DFT results

r2SCANh predicts that monoclinic lutetium gold tantalum oxide (Lu12AuTa3O28) (P2, monoclinic) has a unit-cell volume of 555.7 Å³ and a number of formula units Z of 1. PET-MAD-S 1.6 (machine-learned potential) gives tetragonal Zn3SeTe2 (P-4m2, tetragonal) a unit-cell volume (Z = 2) of 318.3 Å³ and a volume per atom of 26.53 Å³.